According to HSE06, Zr_Sc in orthorhombic perovskite YScO3 has a donor level (+1/0) above E_v of 5.50 eV, a donor level (+1/0) below E_c of 0.83 eV, a transition level (0/-2) above E_v of 5.52 eV, a transition level (0/-2) below E_c of 0.81 eV, a triple acceptor level (-2/-3) above E_v of 6.32 eV and a triple acceptor level (-2/-3) below E_c of 0.01 eV.
According to r2SCAN+rVV10 with HSE06 band edges, Br_S in monoclinic TlSbP2S6 (P2_1, no. 4) (Wyckoff site 2a, x = 0.33, y = 0.42, z = 0.0) has a transition level (+1/-1) above E_v of 1.52 eV and a transition level (+1/-1) below E_c of 1.11 eV.
According to r2SCAN+rVV10 with HSE06 band edges, F_O in stibioclaudetite (SbAsO3) (Wyckoff position 4e at (0.02, 0.59, 0.67)) has a transition level (+1/-1) above E_v of 2.83 eV and a transition level (+1/-1) below E_c of 1.67 eV.
According to r2SCAN with HSE06 band edges, Fe_Ti in rutile TiO2 (remark: further charges may be stable) has a double acceptor level (-1/-2) above E_v of 2.55 eV and a double acceptor level (-1/-2) below E_c of 0.83 eV.
At the HSE06 level, Al_i in monoclinic Al4SiO8 (C2/m, no. 12) (remark: further charges may be stable) shows a transition level (+3/+1) above E_v of 4.21 eV, a transition level (+3/+1) below E_c of 2.42 eV, a donor level (+1/0) above E_v of 6.55 eV and a donor level (+1/0) below E_c of 0.08 eV.
At the DD-RSH-CAM level, V_N in monoclinic Zn2GeSiN4 (P2_1, no. 4) (Wyckoff site 2a, x = 0.44, y = 0.87, z = 0.39) shows a transition level (+3/+1) above E_v of 0.76 eV, a transition level (+3/+1) below E_c of 4.04 eV, a donor level (+1/0) above E_v of 3.39 eV, a donor level (+1/0) below E_c of 1.41 eV, an acceptor level (0/-1) above E_v of 3.89 eV and an acceptor level (0/-1) below E_c of 0.91 eV.
According to r2SCAN, Li on Ga's site next to Sc on Ga's site in wurtzite GaN (P63mc) has an acceptor level (0/-1) above E_v of 0.24 eV and a double acceptor level (-1/-2) above E_v of 0.69 eV.
According to HSE06, O vacancy in Na3Ag3W2O6F6 (R-3) has a transition level (+2/0) above E_v of 1.40 eV, a transition level (+2/0) below E_c of 2.62 eV, an acceptor level (0/-1) above E_v of 2.70 eV and an acceptor level (0/-1) below E_c of 1.32 eV.
According to HSE06, F_Te in monoclinic Cu2CdSiTeSe3 (Cm, no. 8) has a donor level (+1/0) above E_v of 1.36 eV and a donor level (+1/0) below E_c of 0.01 eV.
According to r2SCAN with HSE06 band edges, Bi_Cs in monoclinic Cs5BiMo4O16 (C2/c, no. 15) (Wyckoff position 4e at (0, 0.06, 0.25)) (remark: further charges may be stable) has a double donor level (+2/+1) above E_v of 3.37 eV, a double donor level (+2/+1) below E_c of 1.50 eV, a donor level (+1/0) above E_v of 3.72 eV and a donor level (+1/0) below E_c of 1.15 eV.
According to r2SCAN with HSE06 band edges, N on S's site in SrCuScS3 (Cmcm) (site 4c at 0 0.93 0.25) has an acceptor level (0/-1) above E_v of 0.03 eV and an acceptor level (0/-1) below E_c of 1.86 eV.
According to r2SCAN, La on Al's site next to Mg on Al's site in α-Al2O3 (R-3c) has an acceptor level (0/-1) above E_v of 0.92 eV.
At the HSE06 level, H_i in ZrCuSiAs-type LaZnAsO (P4/nmm, no. 129) shows a transition level (+1/-1) above E_v of 0.82 eV and a transition level (+1/-1) below E_c of 0.48 eV.
According to r2SCAN with HSE06 band edges, Al_Sn in monoclinic Zn2Sn2AsP3 (C2, no. 5) has an acceptor level (0/-1) above E_v of 0.02 eV and an acceptor level (0/-1) below E_c of 1.37 eV.
At the PBE0 level, a V_O-V_O pair in bromellite (BeO) (remark: v_O–v_O(-4) may not be converged) shows a transition level (-2/-4) above E_v of 9.08 eV.
At the r2SCAN+rVV10 with HSE06 band edges level, Fe_Ag in orthorhombic TlAgTe (Pnma, no. 62) shows a double donor level (+2/+1) above E_v of 0.10 eV, a double donor level (+2/+1) below E_c of 0.99 eV, a donor level (+1/0) above E_v of 0.82 eV and a donor level (+1/0) below E_c of 0.26 eV.